Simulation summary

When AgAuSn8 (space group C222) (-1% biaxial strain in the (100) plane) is calculated with PET-OMat-S (machine-learned potential), the lowest zone-center optical phonon frequency (negative if imaginary) is 17.13 cm^-1.
We ran r2SCAN+rVV10 on monoclinic Ag4GeTe3 (space group Cc, no. 9) and found that its E_hull is 88 meV per atom, its cohesion energy is 3.02 eV atom⁻¹, its calculated density is 7.16 g/cm³ and its energy of formation including the spin-orbit interaction is 0.016 eV atom⁻¹.
When orthorhombic YSc4S6 (space group Cmcm, no. 63) is calculated with DFT-r2SCAN (remark: metallic, and in good metals electrons carry most of the heat), the B/G is 1.75, the vl is 6.59 km/s, the speed of sound (transverse waves) is 3.75 km/s, the vm is 4.17 km/s, the θ_Debye is 463 K and the lower limit of lattice thermal conductivity is 1.1 W m-1 K-1.
We ran r2SCAN+rVV10 on PbCl2-type BaBrCl (space group Pnma) and found that its calculated density is 4.33 g/cm³, its ΔE vs. competing phases is 82 meV per atom and its cohesion energy is 4.42 eV atom⁻¹. Experimentally, BaBrCl (Pnma) has a density of 4.5 g/cm³ (Eu-doped).
When cubic Sr8O7 (space group Fm-3m, no. 225) is calculated with DFT-r2SCAN, the mean atomic volume is 19 A^3/atom.
We ran DFT-r2SCAN on monoclinic Mg4Pt2Au3 (space group C2/m, no. 12) and found that its plasma frequency is 6.18 eV, its r.m.s. Fermi speed is 9.99 ×10⁵ m/s, its ρ·λ is 13.5 ×10⁻¹⁶ Ω m², its smallest principal plasma frequency is 5.78 eV, its largest intraband plasma frequency is 6.56 eV and its product of bulk resistivity and mean free path (ρ0λ) along the optimal axis is 12.2 ×10⁻¹⁶ Ω m².
We ran DFT-r2SCAN on BaNb7O9 (space group P4/mmm) and found that its bulk resistivity at room temperature is 36 uOhm cm.
We ran the study of a defect in DD-RSH-CAM (with r2SCAN+rVV10's lattice and size correction) on interstitial S in monoclinic Hg2CdS3 (space group Cc, no. 9) and found that its depth of the defect donor level below the conduction band edge (DD-RSH-CAM functional) is 0.42 eV and its deepest defect level from the nearest band edge (DD-RSH-CAM) is 0.42 eV.
We ran r2SCAN+rVV10 on orthorhombic Ba3Al2P4 (space group Pnma, no. 62) (at 300 K) and found that its phonon thermal conductivity along the a axis is 1.6 W m-1 K-1, its lattice thermal conductivity κl in the b direction is 2.2 W m-1 K-1 and its κph ∥ c is 1.8 W m-1 K-1.
We ran DFT-r2SCAN on hexagonal MgRu6As4 (space group P-6m2, no. 187) and found that its bulk modulus K is 212 GPa.
When glassy B39N26H35 (1.960 g/cm3) is calculated with r2SCAN+rVV10 (remark: a learned potential made the glass; this method failed its lab check; its conductivities tend to be low), the harmonic (Allen-Feldman) thermal conductivity at 600 K is 1.48 W m-1 K-1.
When trigonal TiMoCN (space group P-3m1, no. 164) is calculated with DFT-HSE06, the calculated band gap Eg is 0.0 eV.